DFT results

r²SCAN predicts that Y(CO$_{3}$)(OH) in Fdd2 has a total spin moment of 0.00 μB per formula unit.
r²SCAN+rVV10 gives 1T-SnSeS a net magnetic moment per formula unit of 0.00 μB.
r²SCAN+U predicts that MnTa2O6 in P42/mnm has a net moment of 0.00 μB per formula unit.
r²SCAN predicts that Mo$_{5}$GeB$_{2}$ in I4/mcm has a net magnetic moment of 0.00 μB/formula unit.
r²SCAN+rVV10 gives HfZrVS6 in R3 (remark: another spin order may be lower) a magnetic moment of 1.00 μB/formula unit.
r²SCAN+rVV10 gives ScGaN2 in P3m1 a total spin moment of 0.00 μB/formula unit.
r²SCAN gives FeCa$_{2}$Rb$_{2}$O$_{4}$ in C2/m (remark: another spin order may be lower) a magnetic moment of 4.00 μB/formula unit.
r²SCAN+rVV10 gives La$_{4}$C$_{3}$ in I$\bar{4}$3d a total magnetic moment of 0.00 μB/formula unit.